Formula  Symmetry  Case  Functional  Remark  Result
TiGeTe6  C2/m  F replacing Te, site 4i at 0.35 0 0.98, in the growth that favours it most  r²SCAN+rVV10 with HSE06 band edges  further charges may be stable  defect formation energy at mid-gap 1.89 eV
V5W2Mo5  C2/m  -  r2SCAN  -  N(EF) 0.59 per eV per atom
AlErGe  Cmcm  CB electrons  r²SCAN + spin-orbit coupling  The undoped crystal's own electrons and holes change the coefficient by 10 μV/K or more up to 10²¹ per cm³ at 300 K, up to 10²¹ at 600 K and up to 10²¹ at 900 K, and the second set's often at heavier doping and lower temperature too. Those values, of which some even have their sign reversed, hang on the overlap, and on giving electrons and holes the same relaxation time. r2SCAN can close a real gap  Seebeck coefficient S at T = 900 K and doping concentration 1e+18 cm⁻³ 14 μV/K; Seebeck coefficient S at T = 900 K and doping concentration 1e+19 cm⁻³ 14 μV/K; Seebeck coefficient S at T = 900 K and doping concentration 1e+20 cm⁻³ 14 μV/K; Seebeck coefficient S at T = 900 K and doping concentration 1e+21 cm⁻³ 12 μV/K
PdZrSb2  P4/nmm  -  r2SCAN  -  bulk modulus B 106 GPa
C17H12MnNO4  P-1  -  r²SCAN+rVV10 shifted to the HSE06 gap  -  static refractive index n(0) 1.87; high-frequency dielectric constant ε∞ 3.50; real part of the complex refractive index at 589 nm 1.95; long-wavelength Δn 0.335; refractive-index anisotropy at 589 nm 0.402; constringence 14
Pt2Pd4Nb  P1  -  r2SCAN  -  average volume of niobium atoms by Bader partitioning 12.1 Å3; average volume of palladium atoms by Bader partitioning 15.3 Å3; average volume of platinum atoms by Bader partitioning 17.2 Å3
K2WO3  Immm  (001) surface  r²SCAN+rVV10  -  γ_surf 0.30 J m-2
LaCr2Si2C  P4/mmm  -  PBEsol  -  lowest zone-center optical phonon frequency (negative if imaginary) 165.1 cm-1
Ag2HgGeTe2S2  C2  -  r²SCAN+rVV10 and r²SCAN  -  band center of the strongest IR absorption 366 cm-1; IIR of the strongest band 489 km/mol; sum of IR intensities 1941 km/mol; largest ωLO among the polar modes 382 cm-1
Ga4CdSrO8  Imm2  -  r²SCAN shifted to the HSE06 gap  -  RI at 589 nm (along a) 1.84; nb(589 nm) 1.87; index of refraction for c-polarized light (589 nm) 1.86
interface between AlMn and a-HfSiO4  -  -  r²SCAN with HSE06 band edges  a learned potential made the glass; doubtful  p-type SBH 4.964 eV
Sr2CoOsO6  I4/m  (100) surface, 5.5 Å film  r2SCAN  -  magnetization M 0.50 μB/atom
SiO2(001) [P41212] covered by rhombohedral BaNiF6(10-10)  -  -  r²SCAN+rVV10  -  shortest interatomic distance across the interface 1.65 Å
Al4SbAs3  P-43m  Sb-on-Al antisite  r²SCAN+rVV10 with HSE06 band edges  -  number of unpaired electrons (q = +2) 0.00; number of unpaired electrons (q = +1) 1; number of unpaired electrons (q = 0) 0.00
Pbcn V2C(010) on Im-3m W(110)  -  -  r²SCAN+rVV10  -  work per unit area to separate the interface into two free surfaces 5.22 J m-2; shortest interatomic distance across the interface 2.04 Å; Φ(V2C) − Φ(W) -1.46 eV
AlMn6Ti4Ge  P-3m1  -  PBEsol  -  magnetization M 0.00 μB/atom